Simulation summary

BaFeMo2O8 (barium iron molybdenum oxide) (C2/m) | r²SCAN+U | electron density of states mass 1.5 m_e | effective density of conduction states at 300 K 4.7e+19 per cm³ | distance to the next conduction band of its spin 0.02 eV | distance to the conduction bottom of the other spin 0.37 eV | hole mass 28 m_e | hole density of states mass 11 m_e
RbTlAu2S2 (rubidium thallium gold sulfide) (Amm2) | r²SCAN+rVV10 | electron density of states mass 1.1 m_e | effective density of conduction states at 300 K 2.9e+19 per cm³ | distance to the next conduction band 1.36 eV | hole mass 1.2 m_e | hole density of states mass 2.4 m_e | effective density of valence states at 300 K 9.6e+19 per cm³
Na4V2O7 (sodium vanadium oxide) (C2/m) | r2SCAN | electron density of states mass 6.6 m_e | effective density of conduction states at 300 K 4.3e+20 per cm³ | distance to the next conduction band 0.07 eV | hole mass 4.2 m_e | hole density of states mass 5.4 m_e | effective density of valence states at 300 K 3.2e+20 per cm³
Ba2YScO5 (barium yttrium scandium oxide) (Cmc2_1) | r2SCAN | electron density of states mass 0.82 m_e | effective density of conduction states at 300 K 1.9e+19 per cm³ | distance to the next conduction band 0.62 eV | hole mass 6.3 m_e | hole density of states mass 5.9 m_e | effective density of valence states at 300 K 3.6e+20 per cm³
YAcWO6 (yttrium actinium tungsten oxide) (P312) | r2SCAN | electron density of states mass 2.7 m_e | effective density of conduction states at 300 K 1.1e+20 per cm³ | distance to the next conduction band 0.25 eV | hole mass 1.5 m_e | hole density of states mass 1.4 m_e | effective density of valence states at 300 K 4.2e+19 per cm³
BaSrTaN3 (barium strontium tantalum nitride) (C2/c) | r2SCAN | electron density of states mass 0.65 m_e | effective density of conduction states at 300 K 1.3e+19 per cm³ | distance to the next conduction band 0.50 eV | hole mass 0.66 m_e | hole density of states mass 1.3 m_e | effective density of valence states at 300 K 3.5e+19 per cm³
CH3O3PPb (R-3) | r²SCAN+rVV10 | electron density of states mass 2.1 m_e | effective density of conduction states at 300 K 7.9e+19 per cm³ | distance to the next conduction band 0.36 eV | hole mass 2.2 m_e | hole density of states mass 2.1 m_e | effective density of valence states at 300 K 7.8e+19 per cm³
W3MoTe6Se2 (P-6m2) | r²SCAN+rVV10 | electron density of states mass 1.2 m_e | effective density of conduction states at 300 K 3.3e+19 per cm³ | distance to the next conduction band 1.16 eV | hole mass 0.74 m_e | hole density of states mass 1.1 m_e | effective density of valence states at 300 K 3.1e+19 per cm³
Sn2Sb2Te5 (P-3m1) | r²SCAN+rVV10 | electron density of states mass 0.89 m_e | effective density of conduction states at 300 K 2.1e+19 per cm³ | distance to the next conduction band 0.05 eV | hole mass 0.11 m_e | hole density of states mass 0.11 m_e | effective density of valence states at 300 K 9.7e+17 per cm³
Co5O8 (cobalt oxide) (C2) | r²SCAN+U | electron density of states mass 4.3 m_e | effective density of conduction states at 300 K 2.2e+20 per cm³ | distance to the next conduction band of its spin 0.09 eV | hole mass 6.1 m_e | hole density of states mass 13 m_e | effective density of valence states at 300 K 1.2e+21 per cm³
MnIn2CrO6 (P1) | r²SCAN+U | electron density of states mass 3.9 m_e | effective density of conduction states at 300 K 1.9e+20 per cm³ | distance to the next conduction band of its spin 0.94 eV | hole mass 3.4 m_e | hole density of states mass 4.3 m_e | effective density of valence states at 300 K 2.2e+20 per cm³
C18H24N2O4Pd (P-1) | r²SCAN+rVV10 | electron density of states mass 13 m_e | effective density of conduction states at 300 K 1.2e+21 per cm³ | distance to the next conduction band 0.00 eV | hole density of states mass 19 m_e | effective density of valence states at 300 K 2.1e+21 per cm³ | distance to the next valence band 0.68 eV
PrUO4 (R-3m) | r²SCAN+U | electron density of states mass 14 m_e | effective density of conduction states at 300 K 1.3e+21 per cm³ | distance to the next conduction band of its spin 0.05 eV | hole mass 4.6 m_e | hole density of states mass 7.2 m_e | effective density of valence states at 300 K 4.9e+20 per cm³
Tl2PaSbO6 (Fm-3m) | r2SCAN | electron density of states mass 19 m_e | effective density of conduction states at 300 K 2e+21 per cm³ | distance to the next conduction band 0.20 eV | hole mass 0.61 m_e | hole density of states mass 1.9 m_e | effective density of valence states at 300 K 6.4e+19 per cm³
scandium oxide (Pna2_1) | r2SCAN | electron density of states mass 13 m_e | effective density of conduction states at 300 K 1.2e+21 per cm³ | distance to the next conduction band 0.00 eV | hole mass 4.9 m_e | hole density of states mass 3.8 m_e | effective density of valence states at 300 K 1.9e+20 per cm³
NaCeON (R-3m) | r2SCAN | electron density of states mass 14 m_e | effective density of conduction states at 300 K 1.3e+21 per cm³ | distance to the next conduction band 0.03 eV | hole mass 1.6 m_e | hole density of states mass 4.7 m_e | effective density of valence states at 300 K 2.5e+20 per cm³
La2MgTe4 (lanthanum magnesium telluride) (I-42d) | r²SCAN+rVV10 | electron density of states mass 0.63 m_e | effective density of conduction states at 300 K 1.2e+19 per cm³ | distance to the next conduction band 0.06 eV | hole mass 0.71 m_e | hole density of states mass 1.6 m_e | effective density of valence states at 300 K 5e+19 per cm³
La3AsS6 (Cmc21) | r²SCAN+rVV10 | electron density of states mass 3.0 m_e | effective density of conduction states at 300 K 1.3e+20 per cm³ | distance to the next conduction band 0.00 eV | hole mass 1.4 m_e | hole density of states mass 2.5 m_e | effective density of valence states at 300 K 9.7e+19 per cm³
KTl(HF2)2 (I422) | r2SCAN | electron density of states mass 1.5 m_e | effective density of conduction states at 300 K 4.7e+19 per cm³ | distance to the next conduction band 1.63 eV | hole mass 1.0 m_e | hole density of states mass 1.1 m_e | effective density of valence states at 300 K 2.8e+19 per cm³
ZnSiAsP (I2_12_12_1) | r2SCAN | electron density of states mass 0.67 m_e | effective density of conduction states at 300 K 1.4e+19 per cm³ | distance to the next conduction band 0.29 eV | hole mass 0.42 m_e | hole density of states mass 0.56 m_e | effective density of valence states at 300 K 1.1e+19 per cm³
coffinite (uranium(IV) silicate) | r²SCAN+U | electron density of states mass 16 m_e | effective density of conduction states at 300 K 1.5e+21 per cm³ | distance to the next conduction band of its spin 0.02 eV | hole mass 14 m_e | hole density of states mass 18 m_e | effective density of valence states at 300 K 1.9e+21 per cm³
Na3CePu2Se6 (sodium cerium plutonium selenide) (C2/m) | r²SCAN+rVV10 | electron density of states mass 14 m_e | effective density of conduction states at 300 K 1.3e+21 per cm³ | distance to the next conduction band of its spin 0.00 eV | hole density of states mass 19 m_e | effective density of valence states at 300 K 2.1e+21 per cm³ | distance to the next valence band of its spin 0.52 eV
Cu2FeF9 (copper iron fluoride) (P-3m1) | r²SCAN+U | electron density of states mass 4.7 m_e | effective density of conduction states at 300 K 2.6e+20 per cm³ | distance to the next conduction band of its spin 0.19 eV | hole mass 1.3 m_e | hole density of states mass 9.1 m_e | effective density of valence states at 300 K 6.9e+20 per cm³
K4SI2 (I4/mmm) | r²SCAN+rVV10 | electron density of states mass 0.40 m_e | effective density of conduction states at 300 K 6.4e+18 per cm³ | distance to the next conduction band 1.51 eV | hole mass 1.6 m_e | hole density of states mass 4.9 m_e | effective density of valence states at 300 K 2.7e+20 per cm³
Y2CS (P6_3/mmc) | r2SCAN | electron density of states mass 0.85 m_e | effective density of conduction states at 300 K 2e+19 per cm³ | distance to the next conduction band 0.50 eV | hole mass 0.57 m_e | hole density of states mass 0.86 m_e | effective density of valence states at 300 K 2e+19 per cm³
Na4BaPd3F12 (sodium barium palladium fluoride) (Im-3) | r2SCAN | electron density of states mass 50 m_e | effective density of conduction states at 300 K 8.8e+21 per cm³ | distance to the next conduction band 0.00 eV | hole mass 14 m_e | hole density of states mass 12 m_e | effective density of valence states at 300 K 1e+21 per cm³
CsCo(SeO4)2 (P-1) | r²SCAN+U | electron density of states mass 4.2 m_e | effective density of conduction states at 300 K 2.2e+20 per cm³ | distance to the next conduction band of its spin 0.26 eV | distance to the conduction bottom of the other spin 2.85 eV | hole mass 6.8 m_e | hole density of states mass 6.9 m_e
CdZn2PBr3 (Pm) | r²SCAN+rVV10 | electron density of states mass 0.25 m_e | effective density of conduction states at 300 K 3.2e+18 per cm³ | distance to the next conduction band 0.85 eV | hole mass 0.51 m_e | hole density of states mass 1.1 m_e | effective density of valence states at 300 K 3e+19 per cm³
CsNaZnS2 (C2/c) | r²SCAN+rVV10 | electron density of states mass 0.28 m_e | effective density of conduction states at 300 K 3.7e+18 per cm³ | distance to the next conduction band 0.85 eV | hole mass 1.5 m_e | hole density of states mass 1.6 m_e | effective density of valence states at 300 K 5e+19 per cm³
Cu2VO3(PO4) (Cm) | r2SCAN | electron density of states mass 9.4 m_e | effective density of conduction states at 300 K 7.3e+20 per cm³ | distance to the next conduction band of its spin 0.07 eV | hole mass 6.4 m_e | hole density of states mass 13 m_e | effective density of valence states at 300 K 1.1e+21 per cm³
Ge3Si13 (P1) | r2SCAN | electron density of states mass 1.1 m_e | effective density of conduction states at 300 K 2.8e+19 per cm³ | distance to the next conduction band 0.10 eV | hole mass 0.33 m_e | hole density of states mass 0.92 m_e | effective density of valence states at 300 K 2.2e+19 per cm³
Mg3Se2S (Cc) | r²SCAN+rVV10 | electron density of states mass 0.23 m_e | effective density of conduction states at 300 K 2.8e+18 per cm³ | distance to the next conduction band 1.49 eV | hole mass 1.5 m_e | hole density of states mass 3.9 m_e | effective density of valence states at 300 K 1.9e+20 per cm³